DFT results

r2SCAN run on hexagonal MoO₃ (molybdenum trioxide) in P6/mmm, no. 191 finished: modulus of volume elasticity = 176 GPa
r2SCAN+rVV10 run on monoclinic InTe₂ in C2/m, no. 12 finished: modulus of volume elasticity = 25 GPa